RhFe$_{7}$V$_{4}$Si$_{4}$ in P-43m, no. 215, lattice fixed to that of Mn$_{4}$Fe$_{7}$RhSi$_{4}$ | PBEsol+DMFT | electronic specific heat coefficient C$_{el}$/T: 96.50 mJ/(mol K²)
FeTa$_{6}$P$_{2}$ in P-62m, no. 189, under +1.12% shear between [1-100] and [11-20] | PBEsol+DMFT | electronic specific heat coefficient C$_{el}$/T: 17.964 mJ/(mol K²)
AlNiScN in P4/nmm, no. 129, (101)-oriented surface, 9.4 Å thick | PBEsol+DMFT | electronic specific heat coefficient C$_{el}$/T: 5.684 mJ/(mol K²)
CuCo$_{4}$Ti in F-43m, no. 216, lattice fixed to that of TiCo$_{4}$Pt | PBEsol+DMFT | electronic specific heat coefficient C$_{el}$/T: 76.50 mJ/(mol K²)
V$_{2}$SbS in R3m, no. 160 | PBEsol+DMFT | electronic specific heat coefficient C$_{el}$/T: 19.632 mJ/(mol K²)
AlCo$_{4}$Ti$_{5}$ in P4/mmm, no. 123 | PBEsol+DMFT | electronic specific heat coefficient C$_{el}$/T: 52.75 mJ/(mol K²)
Ni$_{2}$Co$_{3}$Ru$_{2}$ in Cm, no. 8, (010)-oriented surface, 5.3 Å thick | PBEsol+DMFT | electronic specific heat coefficient C$_{el}$/T: 72.87 mJ/(mol K²)
V3FeAl2C2 in P3m1 | PBEsol+DMFT | electronic specific heat coefficient C$_{el}$/T: 43.216 mJ/(mol K²)
Ti$_{3}$W$_{5}$ in Pm, no. 6 | PBEsol+DMFT | electronic specific heat coefficient C$_{el}$/T: 19.176 mJ/(mol K²)
NbSr$_{2}$O$_{4}$ in I4/mmm, no. 139 | PBEsol+DMFT | electronic specific heat coefficient C$_{el}$/T: 12.810 mJ/(mol K²)
CoSc$_{2}$As in Amm2, no. 38, (010)-oriented surface, 10.7 Å thick | PBEsol+DMFT | electronic specific heat coefficient C$_{el}$/T: 13.224 mJ/(mol K²)
PbAl$_{2}$Co$_{2}$Si in Imma, no. 74 | PBEsol+DMFT | electronic specific heat coefficient C$_{el}$/T: 14.874 mJ/(mol K²)
Ga$_{2}$Ir$_{4}$VMg in P4/mmm, no. 123 | PBEsol+DMFT | electronic specific heat coefficient C$_{el}$/T: 35.536 mJ/(mol K²)
TaTi$_{3}$N in Pm-3m, no. 221 | PBEsol+DMFT | electronic specific heat coefficient C$_{el}$/T: 7.470 mJ/(mol K²)
VO$_{2}$(R) (VO2) | PBEsol+DMFT | electronic specific heat coefficient C$_{el}$/T: 21.108 mJ/(mol K²)
VSi$_{3}$C$_{4}$ in R3m, no. 160, lattice fixed to that of NbSi$_{3}$C$_{4}$ | PBEsol+DMFT | electronic specific heat coefficient C$_{el}$/T: 15.384 mJ/(mol K²)
NbTi$_{4}$N$_{4}$ in I4/m, no. 87 | PBEsol+DMFT | electronic specific heat coefficient C$_{el}$/T: 12.519 mJ/(mol K²)
CoLaH$_{5}$ in Immm, no. 71, at p = 4 GPa | PBEsol+DMFT | electronic specific heat coefficient C$_{el}$/T: 3.304 mJ/(mol K²)
Mo3WO6 in R3 | PBEsol+DMFT | electronic specific heat coefficient C$_{el}$/T: 2.10 mJ/(mol K²)
RhPtCu2Te8 in C2/m | PBEsol+DMFT | electronic specific heat coefficient C$_{el}$/T: 12.95 mJ/(mol K²)
3R-Nb$_{2}$CS$_{2}$ | PBEsol+DMFT | electronic specific heat coefficient C$_{el}$/T: 3.735 mJ/(mol K²)
ZrRh2Cu in Fm-3m | PBEsol+DMFT | electronic specific heat coefficient C$_{el}$/T: 8.824 mJ/(mol K²)
GaZnRhIr in F-43m, no. 216 | PBEsol+DMFT | electronic specific heat coefficient C$_{el}$/T: 2.508 mJ/(mol K²)
Cu$_{3}$Ni$_{2}$Y$_{2}$ in C2/m, no. 12, (100)-oriented surface, 4.4 Å thick | PBEsol+DMFT | electronic specific heat coefficient C$_{el}$/T: 7.280 mJ/(mol K²)